{"compound": "triclinic Ca5MgFe4C14O40", "space_group": "P-1, #2", "method": "r²SCAN", "gain of a spin spiral over the lowest collinear order [meV per magnetic atom]": 2.1, "twist of the spin spiral [° per nm]": 247, "period of the spin spiral [Å]": 15, "angle from collinear of the spiral's nearest spins that turn [°]": 68}